Simulation summary

crystal, symmetry, method, result
Mg2PtCu, I-4m2, r²SCAN, free-carrier plasma energy without interband screening 7.18 eV; lowest of the three principal unscreened plasma energies 6.92 eV; energy of the lowest plasmon mode 9.52 eV; LSPR quality factor −ε′/ε″ (λ = 633 nm) 1.2; solar absorptance at zero transmittance 30 %; T_lum (film thickness 10 nm) 42 %
Pd2SnZr2, No. 127, r²SCAN, free-carrier plasma energy without interband screening 3.74 eV; lowest of the three principal unscreened plasma energies 2.81 eV; energy of the lowest plasmon mode 14.34 eV; solar absorptance at zero transmittance 42 %; T_lum (film thickness 10 nm) 18 %; energy width ΔE of the hyperbolic window 0.00 eV
CuMoPd6, No. 123, r²SCAN, free-carrier plasma energy without interband screening 3.40 eV; lowest of the three principal unscreened plasma energies 3.03 eV; energy of the lowest plasmon mode 8.62 eV; LSPR quality factor −ε′/ε″ (λ = 633 nm) 0.41; solar absorptance at zero transmittance 30 %; T_lum (film thickness 10 nm) 11 %
AlGa4Zn3, No. 166, r²SCAN, free-carrier plasma energy without interband screening 10.38 eV; lowest of the three principal unscreened plasma energies 10.22 eV; energy of the lowest plasmon mode 13.46 eV; LSPR quality factor −ε′/ε″ (λ = 633 nm) 1.6; solar absorptance at zero transmittance 11 %; T_lum (film thickness 10 nm) 10 %
AlIrSr, No. 129, r²SCAN, free-carrier plasma energy without interband screening 3.55 eV; lowest of the three principal unscreened plasma energies 1.96 eV; energy of the lowest plasmon mode 6.22 eV; LSPR quality factor −ε′/ε″ (λ = 633 nm) 0.01; solar absorptance at zero transmittance 41 %; T_lum (film thickness 10 nm) 27 %
PtTe, No. 166, r²SCAN+rVV10, free-carrier plasma energy without interband screening 4.73 eV; lowest of the three principal unscreened plasma energies 3.03 eV; energy of the lowest plasmon mode 16.63 eV; solar absorptance at zero transmittance 44 %; T_lum (film thickness 10 nm) 21 %; energy width ΔE of the hyperbolic window 0.00 eV
CaRh2Ga, P63/mmc, r²SCAN, free-carrier plasma energy without interband screening 3.31 eV; lowest of the three principal unscreened plasma energies 2.74 eV; energy of the lowest plasmon mode 10.12 eV; LSPR quality factor −ε′/ε″ (λ = 633 nm) 0.54; solar absorptance at zero transmittance 35 %; T_lum (film thickness 10 nm) 26 %
NiSc4Zr, No. 123, r²SCAN, free-carrier plasma energy without interband screening 3.41 eV; lowest of the three principal unscreened plasma energies 2.98 eV; energy of the lowest plasmon mode 13.62 eV; LSPR quality factor −ε′/ε″ (λ = 633 nm) 0.29; solar absorptance at zero transmittance 42 %; T_lum (film thickness 10 nm) 36 %